Calculated properties

GaAl3N4 (R3m) by vdW-DF3-opt1 → volume of the unit cell (hexagonal axes) 259.6 Å³, number of formula units Z 3
beta-PbO2 (P42/mnm) by HSE12s → volume of the unit cell (Z = 2) 81.18 Å³
Hf2ZrMoSi2 (Fmm2) by HSE → volume of the unit cell (24 atoms) 419.3 Å³, volume per atom 17.47 Å³
YCu2GaAl (P4/nmm) by r²SCAN → volume of the unit cell (10 atoms) 169.1 Å³
Hg5SeTe4 (I-4m2) by r²SCAN → volume of the unit cell 685.3 Å³, number of atoms in the cell 20
SrCaY2Au4Zn4 (C2/m) by GGA-PBEsol → volume of the unit cell (24 atoms) 517.3 Å³, volume per atom 21.55 Å³
Ag4Hf2Se5S (Pm) by GGA-PBEsol → volume of the unit cell 295.0 Å³, number of formula units Z 1
silicon-II by GGA-PBEsol → volume of the unit cell 60.11 Å³, number of atoms in the cell 4
BaNa2GeSSe3 (Cmc21) by r²SCAN → volume of the unit cell (32 atoms) 861.2 Å³
sodium gallate (I-42d) by SevenNet-0 (machine-learned potential) → volume of the unit cell (Z = 4) 216.7 Å³
C16H11ISe (P1) by r²SCAN+D3(BJ) → volume of the unit cell (29 atoms) 336.1 Å³
Pb4Zn2SeTe5 (Pm) by GGA-PBE → volume of the unit cell 415.1 Å³, number of formula units Z 1
HgZn4SSe4 (R3m) by PET-MAD-S 1.6 (machine-learned potential) → volume of the unit cell (hexagonal axes) 700.3 Å³, number of atoms in the cell 30
SiPb (I-4m2) by PET-MAD-S 1.6 (machine-learned potential) → volume of the unit cell 97.99 Å³, number of formula units Z 2
InGaSe2 (R3m) by r²SCAN+D3(BJ) → volume of the unit cell (hexagonal axes) 322.1 Å³, number of formula units Z 3, volume per atom 26.84 Å³
CsPu3F9 (Amm2) by r²SCAN → volume of the unit cell (Z = 2) 578.0 Å³
alpha-quartz germania (P3121) by rigid-ion Morse (force field) → volume of the unit cell 149.6 Å³, number of atoms in the cell 9
LuV2O6 (C2/m) by HSE → volume of the unit cell (18 atoms) 214.0 Å³
KCu4S3 (P4/mmm) by r²SCAN → volume of the unit cell 138.3 Å³, number of formula units Z 1
NaFeBi2O6 (R3) by HSE → volume of the unit cell (hexagonal axes, 30 atoms) 403.8 Å³
AuSeCl (P-1) by optB86b-vdW → volume of the unit cell (6 atoms) 158.5 Å³
rock-salt lutetium monotelluride by PBE+D3(BJ) → volume of the unit cell 212.0 Å³, number of formula units Z 4, volume per atom 26.50 Å³
L12 AgCu3 by LDA → volume of the unit cell 48.91 Å³, number of atoms in the cell 4, volume per atom 12.23 Å³
BaSrNCl (R3m) by GGA-PBEsol → volume of the unit cell (hexagonal axes) 293.1 Å³, number of formula units Z 3, volume per atom 24.42 Å³